{"formula": "monoclinic Ca₅P₈", "sg": "C2/m", "case": "at 300 K", "xc": "r2SCAN", "cubic forces at classical thermal displacements percent of harmonic": 18, "four phonon percent of heat carrying phonons scattering": 9, "tunnelling percent of conductivity": 5}
{"formula": "Zn2(AsO4)(OH)", "sg": "P-1", "case": "at 300 K", "xc": "r2SCAN", "cubic forces at classical thermal displacements percent of harmonic": 18, "four phonon percent of heat carrying phonons scattering": 11, "tunnelling percent of conductivity": 13}
{"formula": "CuPtRhS4", "sg": "Imma", "case": "at 300 K", "xc": "r2SCAN", "cubic forces at classical thermal displacements percent of harmonic": 14, "four phonon percent of heat carrying phonons scattering": 12, "tunnelling percent of conductivity": 1}
{"formula": "cubic Ba₂AlSbO₆", "sg": "Fm-3m", "case": "at 600 K", "xc": "r2SCAN", "cubic forces at classical thermal displacements percent of harmonic": 20, "four phonon percent of heat carrying phonons scattering": 10, "tunnelling percent of conductivity": 13}
{"formula": "rhombohedral NaSmSe₂", "sg": "R-3m", "case": "at 300 K", "xc": "r2SCAN+rVV10", "cubic forces at classical thermal displacements percent of harmonic": 21, "four phonon percent of heat carrying phonons scattering": 12, "tunnelling percent of conductivity": 3}
{"formula": "monoclinic La₂W₃O₁₂", "sg": "C2/c", "case": "at 300 K", "xc": "r2SCAN", "cubic forces at classical thermal displacements percent of harmonic": 14, "four phonon percent of heat carrying phonons scattering": 10, "tunnelling percent of conductivity": 21}
{"formula": "monoclinic Ba₂Cu₂ZrS₅", "sg": "C2/m", "case": "at 300 K", "xc": "r2SCAN", "cubic forces at classical thermal displacements percent of harmonic": 22, "four phonon percent of heat carrying phonons scattering": 13, "tunnelling percent of conductivity": 10}
{"formula": "tetragonal Na₄IrO₄", "sg": "I4/m", "case": "at 300 K", "xc": "r2SCAN", "cubic forces at classical thermal displacements percent of harmonic": 22, "four phonon percent of heat carrying phonons scattering": 12, "tunnelling percent of conductivity": 6}